Simulation summary

Q: What does r2SCAN+D3(BJ) give for C4H8N10O8 (P-1, #2) ((010) biaxial strain, ε = -0.8%) (remark: doubtful)?
A: The hole eff. mass (directional harmonic avg.) is 6.016 m_e.

Task: estimate the r²SCAN result for NiCr2S4 (C2/m, #12).
Answer: Curie-Weiss temperature θCW -264 K

Q: What does MS-B86bl give for Rh2AgGe (P4/mmm, #123) (remark: doubtful: it includes the strain energy of another functional's geometry)?
A: The heat of formation is -0.1 eV atom⁻¹.

Task: estimate the r2SCAN+rVV10 result for C7H5Cl2NO (Cc, #9).
Answer: electron band mass 5.60 m_e

Task: estimate the r²SCAN result for Sr2Pd6Sb3 (P-62m).
Answer: N(EF) 0.23 per eV per atom

Q: What does r2SCAN with HSE06 band edges give for a B vacancy in dolomite-type MgSn(BO3)2 (at the allowed chemical potentials that minimize its formation energy)?
A: The formation energy with the Fermi level at midgap is 5.13 eV.

Task: estimate the r²SCAN result for Sc4GaCSb (Cmcm, #63).
Answer: D(EF) with spin-orbit interaction 0.10 per eV per atom

Task: estimate the DD-RSH-CAM with spin-orbit coupling result for BaZn2O3 (Immm, #71).
Answer: theoretical bandgap difference (lowest direct − fundamental, DD-RSH-CAM) 0.49 eV

Task: estimate the r²SCAN result for NbMo7 (P4/mmm, #123).
Answer: ρλ figure of merit along the worst transport axis 9.44 ×10⁻¹⁶ Ω m²

Q: What does r²SCAN give for BaLa2O2F4 (I4/mmm, #139)?
A: The bulk elastic modulus is 95 GPa.

Q: What does r²SCAN give for Pd6Au2In (C2/m)?
A: The N(EF) is 0.61 per eV per atom.

Task: estimate the r²SCAN result for tungsten bronze Ba3TiNb4O15.
Answer: splitting of the top two valence bands 0.00 eV

Task: estimate the r²SCAN result for a (0001) slab of Ag2CrO2 (P-3m1, #164) (remark: on the Ag side of (0001), next to Ag).
Answer: r2SCAN activation energy for dissociation of adsorbed CH4 2.11 eV, CH4 dissociation TS energy (r2SCAN) 2.05 eV and E_ads(dissociated CH4, adjacent fragments, r2SCAN) 1.64 eV

Task: estimate the r²SCAN result for VWRu2 (P4/mmm, #123).
Answer: V 3d projected DOS at the Fermi level (states/eV per V atom) 0.76, W 5d projected DOS at the Fermi level (states/eV per W atom) 0.45 and Ru 4d projected DOS at the Fermi level (states/eV per Ru atom) 0.45

Task: estimate the MACE-MPA-0 (machine-learned potential) result for Ag3TaS3Te (R3m, #160).
Answer: volume per atom 31 Å³/atom

Q: What does r2SCAN+rVV10 give for HfSnO3 (R-3, #148) (T = 300 K)?
A: The frequency ω at which the normalized cumulative κL reaches 50% is 34 cm-1 and the frequency ω at which the normalized cumulative κL reaches 90% is 89 cm-1.

Q: What does r²SCAN give for Pr2(HPO3)3·H2O (P21/c)?
A: The bulk elastic modulus is 54 GPa.

Q: What does r²SCAN give for ZrPt2Ni (P4/mmm, #123)?
A: The mean density of states in a window of roughly ±0.4 eV centred on EF is 0.359 states/eV per atom and the maximum zone-centre phonon frequency ω_max of the modelled cell is 218.9 cm-1.

Q: What does r²SCAN give for Na2Ca3Ta2O9 (R32)?
A: The powder SHG coefficient is 1.48 pm/V, the largest second-harmonic generation d coefficient for all-parallel polarisations is 2.15 pm/V and the nonlinear optical Miller delta δM is 0.115 pm/V.

Task: estimate the r²SCAN result for MgPd7Sb2As2 (I4/mmm, #139).
Answer: ρλ figure of merit along the worst transport axis 25.5 ×10⁻¹⁶ Ω m²

Task: estimate the r²SCAN result for LaIrGeP (P4/nmm).
Answer: reflection dip wavelength λ_dip 410 nm and dip reflectance 39 %

Task: estimate the r2SCAN+rVV10 result for TlSbO2 (C2/c).
Answer: specific isochoric heat capacity cv at T = 298 K 0.237 kJ/(kg K)

Task: estimate the r²SCAN result for Y5Ru2Rh (I4/mcm, #140).
Answer: occupation n_4d per Y atom 1.9, occupied Y 4d band centre relative to EF -1.89 eV, occupation n_4d per Ru atom 7.6, occupied Ru 4d band centre relative to EF -2.03 eV, occupation n_4d per Rh atom 8.5 and occupied Rh 4d band centre relative to EF -2.19 eV

Q: What does HSE06 give for a N vacancy in alpha-silicon nitride (P31c, #159) (Wyckoff position 2a (0, 0, 0.29))?
A: The zero-phonon transition energy for hole capture by the q = -1 defect is 3.13 eV, the relaxation energy E_rel (hole capture, initial charge -1) is 1.01 eV, the avg. phonon energy (h⁺ capture at q = -1) is 79 meV, the S (Huang–Rhys, lower bound) for h⁺ capture at q = -1 is 12.8, the crossing-point barrier for nonradiative multiphonon hole capture by the center in charge state -1 is 1.13 eV and the luminescence band maximum for radiative capture of a hole by the defect with charge -1 is 2.13 eV.

Q: What does PET-OMat-S (machine-learned potential) give for TaNb5Ir2 (I4/mmm, #139) (remark: without LO-TO splitting)?
A: The ω_max(Γ) is 231 cm-1.

Q: What does r²SCAN give for TiVNi6 (P-6m2, #187)?
A: The volume dependence of the magnetic moment, ∂ln m/∂ln V is 2.30 and the incompressibility K is 222 GPa.

Q: What does HSE06 give for LaYO3 (lanthanum yttrium oxide) (P-3m1, #164) (uniaxial ε_[0001] = +2%, ε⊥ = 0)?
A: The theoretical bandgap is 5.5 eV.

Q: What does r²SCAN give for Pd6Pt5Sn (Cmmm, #65)?
A: The interband part of Im ε(ω) at a photon energy of 3 eV is 11 and the interband part of Im ε(ω) at a photon energy of 5 eV is 4.9.

Task: estimate the PBEsol result for SrLuZn2Si2 (P-3m1, #164).
Answer: frequency of the lowest Γ-point optical mode (negative values denote imaginary frequencies) 92.84 cm-1, basal-plane resistivity due to electron-phonon scattering at 300 K 30.69 uOhm cm, c-axis ρe-ph at 300 K 178.9 uOhm cm, λe-ph 0.409 and mean free path of electrons at 300 K 4.621 nm

Q: What does r²SCAN give for Mg2InTaN4 (I-42m, #121)?
A: The occupation n_2p per N atom is 4.5 and the normalized first moment of the occupied N 2p projected density of states about the VBM is -1.73 eV.

Task: estimate the r2SCAN with spin–orbit coupling result for CaSiP2 (P41212).
Answer: valence-band spin-splitting energy 0.00 meV and spin-orbit-induced spin splitting in the conduction band 0.00 meV

Task: estimate the r²SCAN result for Ca8Mg2NiPt (P-4m2).
Answer: width of the spectral range with hyperbolic behavior 0.00 eV, C* 7, CIELAB lightness 87, color coordinate a* -2, colour coordinate b* 7 and lowest plasma energy ħω_p over all polarisations 2.30 eV